Task: estimate the phonons at Γ and the response to a field (r²SCAN+rVV10) result for orthorhombic NiCs₂Te₂ (Pbam) (temperature: 600, bands: hse06, carriers: electrons, doping: 21).
Answer: static dielectric constant εs (AMSET input) 9.6 and effective polar optical phonon energy 10 meV